DFT results

Q: What does r2SCAN+rVV10 give for CsRbNaAs [P-3m1]?
A: The hole mass (in the ab plane) is 3.9 m_e and the hole mass (along c) is 4.0 m_e.